First-principles data

r2SCAN predicts that the (001) surface plane of CrCa₃N₃ in Cmcm, orthorhombic (7.5 Å thick film) has a largest atomic spin magnetic moment of 0.742 Bohr magnetons.

r2SCAN predicts that Sc4RhAu3 in Pmmm has a mean Bader atomic volume of scandium of 10.8 Å^3, a mean Bader atomic volume of rhodium of 25.2 Å^3 and a mean Bader atomic volume of gold of 27.1 Å^3.

r2SCAN gives Sn₂NiY in Pnma, orthorhombic a volume per atom of 22 Å3/atom.

r2SCAN with HSE06 band edges gives S vacancy in Cu2Al2TeS3 in C2 (site 4c at 0.25 0.28 0.74) (remark: further charges may be stable) a spectral width of the emission at room temperature (h⁺ capture, initial q = -1) of 0.27 eV.

r2SCAN predicts that SnPd₄CaP₂ in P4/mmm, tetragonal has an absorptive part of the interband relative permittivity at 0.5 eV of 29, an absorptive part of the interband relative permittivity at 0.75 eV of 25, an absorptive part of the interband relative permittivity at 1 eV of 19, an absorptive part of the interband relative permittivity at 1.25 eV of 26, an absorptive part of the interband relative permittivity at 1.5 eV of 23 and an absorptive part of the interband relative permittivity at 2 eV of 11.

r2SCAN+rVV10 gives TlP2 in P21/c a Tl-site V_zz of -18.9 ×10²¹ V/m² and a Tl quadrupolar asymmetry parameter η_Q of 0.25.

r2SCAN predicts that Au₃Cr in Pm3̄m, cubic (spiral order, spins rotating in 120° steps) has a magnetic moment per atom of 0.0 μ_B/atom.

r2SCAN+rVV10 with HSE06 band edges predicts that chalcopyrite ZnSnSb₂(110) on top of cubic InSb(110) (remark: not checked against measurements) has a valence band offset E_v(ZnSnSb₂) − E_v(InSb) of 0.06 eV and a conduction band offset E_c(ZnSnSb₂) − E_c(InSb) of 0.34 eV.

r2SCAN predicts that hexagonal InYO₃ in P6₃cm, hexagonal has a thermal expansion coefficient along the a axis at room temperature of 7.2 ×10⁻⁶ K⁻¹, a linear thermal expansion coefficient α_b at room temperature of 7.2 ×10⁻⁶ K⁻¹ and a coefficient of thermal expansion (CTE) in the c direction at room temperature of 5.8 ×10⁻⁶ K⁻¹.

r2SCAN gives Zr₅SrN₇ in Cmcm, orthorhombic a bulk resistivity times mean free path along the axis where the product is largest of 582 ×10⁻¹⁶ Ω m².

r2SCAN with spin–orbit coupling gives Mg₂K₃Br₇ in Cmmm, orthorhombic a bandgap (r2SCAN, SOC included) of 4.05 eV.

r2SCAN with HSE06 band edges gives interstitial H in ZnAl2GeN4 in I-42m (in the growth that favours it most) a formation energy at the VBM for charge state +1 of -0.48 eV, a formation energy at the VBM for charge state 0 of 3.53 eV and a formation energy at the VBM for charge state -1 of 5.79 eV.